DFT results

PuCoHgO6 (space group P-31c) was studied in r²SCAN+U, where its mean atomic volume equals 13 A^3/atom. Within DFT (r2SCAN), a random alloy of Ta0.5Ti1.5GaC (space group P63/mmc) is found to have a mean atomic volume of 14 A^3/atom. Within r²SCAN+rVV10, PdAuTe3 (space group P21/m) is found to have a mean atomic volume of 26 A^3/atom. Within r²SCAN+rVV10, C13H15Cl2NO2 (space group P-1) is found to have a mean atomic volume of 10 A^3/atom.